Calculated properties

r2SCAN predicts that Nb14 Rh1 Ta1 (P4/mmm, #123) has an Im ε_inter at ħω = 0.5 eV of 75, an Im ε_inter at ħω = 0.75 eV of 42, an Im ε_inter at ħω = 1 eV of 27, an Im ε_inter at ħω = 1.25 eV of 29, an Im ε_inter at ħω = 1.5 eV of 31 and an Im ε_inter at ħω = 2 eV of 26.
r2SCAN predicts that Al1 In1 La1 Y1 (F-43m, #216) has an Im ε_inter at ħω = 0.5 eV of 7.6, an Im ε_inter at ħω = 0.75 eV of 23, an Im ε_inter at ħω = 1 eV of 30, an Im ε_inter at ħω = 1.25 eV of 47, an Im ε_inter at ħω = 1.5 eV of 42 and an Im ε_inter at ħω = 2 eV of 25.
r2SCAN gives Au1 Eu1 Ge1 (Imm2, #44) an Im ε_inter at ħω = 3 eV of 15 and an Im ε_inter at ħω = 5 eV of 6.8.
r2SCAN+rVV10 predicts that Au1 Na2 Sb2 (C2/m, #12) has an Im ε_inter at ħω = 3 eV of 12 and an Im ε_inter at ħω = 5 eV of 6.5.
r2SCAN gives As1 Co2 P1 Sr1 (I4mm, #107) an Im ε_inter at ħω = 0.5 eV of 36, an Im ε_inter at ħω = 0.75 eV of 25, an Im ε_inter at ħω = 1 eV of 18, an Im ε_inter at ħω = 1.25 eV of 16, an Im ε_inter at ħω = 1.5 eV of 14 and an Im ε_inter at ħω = 2 eV of 12.
r2SCAN gives Cu1 Rh1 Sb2 Sr1 (P4/nmm, #129) an Im ε_inter at ħω = 3 eV of 8.7 and an Im ε_inter at ħω = 5 eV of 7.9.
r2SCAN gives Al1 Ga2 Ti2 (Cmc21, #36) an Im ε_inter at ħω = 3 eV of 14 and an Im ε_inter at ħω = 5 eV of 15.
r2SCAN predicts that B2 Ba3 Pt7 (R-3m, #166) has an Im ε_inter at ħω = 3 eV of 11 and an Im ε_inter at ħω = 5 eV of 7.0.
r2SCAN gives La3Mg4In4 (Immm) an Im ε_inter at ħω = 0.5 eV of 27, an Im ε_inter at ħω = 0.75 eV of 27, an Im ε_inter at ħω = 1 eV of 31, an Im ε_inter at ħω = 1.25 eV of 25, an Im ε_inter at ħω = 1.5 eV of 30 and an Im ε_inter at ħω = 2 eV of 28.
r2SCAN gives LiYbGaF6 (P-31c) an Im ε_inter at ħω = 0.5 eV of 0.96, an Im ε_inter at ħω = 0.75 eV of 0.38, an Im ε_inter at ħω = 1 eV of 0.23, an Im ε_inter at ħω = 1.25 eV of 0.19, an Im ε_inter at ħω = 1.5 eV of 0.23 and an Im ε_inter at ħω = 2 eV of 0.05.
r2SCAN gives B2 C1 Ir2 Np1 (I4/mmm, #139) an Im ε_inter at ħω = 0.5 eV of 23, an Im ε_inter at ħω = 0.75 eV of 23, an Im ε_inter at ħω = 1 eV of 26, an Im ε_inter at ħω = 1.25 eV of 26, an Im ε_inter at ħω = 1.5 eV of 25 and an Im ε_inter at ħω = 2 eV of 18.
r2SCAN gives Ge4 La2 Mg1 Pt3 (P-4m2, #115) an Im ε_inter at ħω = 0.5 eV of 42, an Im ε_inter at ħω = 0.75 eV of 29, an Im ε_inter at ħω = 1 eV of 22, an Im ε_inter at ħω = 1.25 eV of 16, an Im ε_inter at ħω = 1.5 eV of 15 and an Im ε_inter at ħω = 2 eV of 12.
r2SCAN gives Ge4 Ni1 Pd3 Sr2 (P-4m2, #115) an Im ε_inter at ħω = 3 eV of 5.6 and an Im ε_inter at ħω = 5 eV of 6.9.
r2SCAN gives Ge1 La6 Zn23 (Fm-3m, #225) an Im ε_inter at ħω = 0.5 eV of 84, an Im ε_inter at ħω = 0.75 eV of 55, an Im ε_inter at ħω = 1 eV of 47, an Im ε_inter at ħω = 1.25 eV of 41, an Im ε_inter at ħω = 1.5 eV of 33 and an Im ε_inter at ħω = 2 eV of 30.
r2SCAN gives Ba2 Cu1 Pd6 Sb1 (C2/m, #12) an Im ε_inter at ħω = 0.5 eV of 36, an Im ε_inter at ħω = 0.75 eV of 23, an Im ε_inter at ħω = 1 eV of 26, an Im ε_inter at ħω = 1.25 eV of 23, an Im ε_inter at ħω = 1.5 eV of 21 and an Im ε_inter at ħω = 2 eV of 19.
r2SCAN predicts that BaSr2Ag2Sn2 (R-3m) has an Im ε_inter at ħω = 0.5 eV of 0.95, an Im ε_inter at ħω = 0.75 eV of 5.2, an Im ε_inter at ħω = 1 eV of 7.8, an Im ε_inter at ħω = 1.25 eV of 6.8, an Im ε_inter at ħω = 1.5 eV of 12 and an Im ε_inter at ħω = 2 eV of 18.
r2SCAN predicts that La6CN3F2 (C2/m) has an Im ε_inter at ħω = 3 eV of 2.5 and an Im ε_inter at ħω = 5 eV of 5.8.
r2SCAN+U gives KNi(CO3)2 (R-3) an Im ε_inter at ħω = 0.5 eV of 9.0, an Im ε_inter at ħω = 0.75 eV of 1.3, an Im ε_inter at ħω = 1 eV of 0.89, an Im ε_inter at ħω = 1.25 eV of 1.2, an Im ε_inter at ħω = 1.5 eV of 1.0 and an Im ε_inter at ħω = 2 eV of 1.1.
r2SCAN+rVV10 gives Cu1 Ga1 Te3 Ti1 (P21/m, #11) an Im ε_inter at ħω = 0.5 eV of 13, an Im ε_inter at ħω = 0.75 eV of 16, an Im ε_inter at ħω = 1 eV of 13, an Im ε_inter at ħω = 1.25 eV of 15, an Im ε_inter at ħω = 1.5 eV of 19 and an Im ε_inter at ħω = 2 eV of 21.
r2SCAN predicts that La1 Sn2 Zn1 (P4/nmm, #129) has an Im ε_inter at ħω = 0.5 eV of 49, an Im ε_inter at ħω = 0.75 eV of 28, an Im ε_inter at ħω = 1 eV of 22, an Im ε_inter at ħω = 1.25 eV of 17, an Im ε_inter at ħω = 1.5 eV of 18 and an Im ε_inter at ħω = 2 eV of 21.
r2SCAN predicts that Ag1 Al3 (P-1, #2) has an Im ε_inter at ħω = 3 eV of 13 and an Im ε_inter at ħω = 5 eV of 2.5.
r2SCAN predicts that CrRuIr2 (P4/mmm) has an Im ε_inter at ħω = 0.5 eV of 72, an Im ε_inter at ħω = 0.75 eV of 48, an Im ε_inter at ħω = 1 eV of 43, an Im ε_inter at ħω = 1.25 eV of 50, an Im ε_inter at ħω = 1.5 eV of 37 and an Im ε_inter at ħω = 2 eV of 43.
r2SCAN gives Ca1 Mg1 Zn10 (Pmmm, #47) an Im ε_inter at ħω = 0.5 eV of 124, an Im ε_inter at ħω = 0.75 eV of 56, an Im ε_inter at ħω = 1 eV of 37, an Im ε_inter at ħω = 1.25 eV of 29, an Im ε_inter at ħω = 1.5 eV of 28 and an Im ε_inter at ħω = 2 eV of 23.
r2SCAN predicts that Hf3Ni7P4 (C2/m) has an Im ε_inter at ħω = 0.5 eV of 52, an Im ε_inter at ħω = 0.75 eV of 35, an Im ε_inter at ħω = 1 eV of 26, an Im ε_inter at ħω = 1.25 eV of 26, an Im ε_inter at ħω = 1.5 eV of 24 and an Im ε_inter at ħω = 2 eV of 20.